First-principles data

YMo2SbO9 (C2/c)
functional: r2SCAN
energy above hull: 0.0 meV/atom
cohesive energy: 5.73 eV/atom
density: 4.48 g/cm³
formation energy with spin-orbit coupling: -2.385 eV/atom